First-principles data

CaMgS2 (space group P4/mmm) / LDA / calculated band gap 2.0 eV
C11H8N2 (space group Fdd2) / r²SCAN+rVV10 / E_form 0.1 eV per atom
CaMgPd2Ga2 (space group P-3m1) / r2SCAN / shear modulus μ 32.1 GPa / Young's modulus E 84.1 GPa / transverse contraction ratio 0.31 / density 6.05 g/cm^3 / bulk modulus B 67.8 GPa / universal elastic anisotropy (A_U) 1.2
CeIBr3 (space group C2/m) / HSE06 / calculated band gap 1.6 eV